Calculated properties

When Al1 O4 P1 (P1̄) is calculated with r2SCAN meta-GGA, the energy of formation is -2.84 eV/atom. When Al1 O4 P1 (phase not stated) is measured, the formation enthalpy is -1733.8 kJ/mol (single crystal, 298 K). We ran r2SCAN meta-GGA on Co1 Fe2 Pd3 (Cmmm) and found that its energy of formation is -0.09 eV/atom. We ran r2SCAN+rVV10 on Bi5 Se8 (F4̄3m) and found that its energy of formation is -0.31 eV/atom. We ran r2SCAN meta-GGA on Hf4 In3 N3 Y2 (C2/c) and found that its energy of formation is -1.19 eV/atom.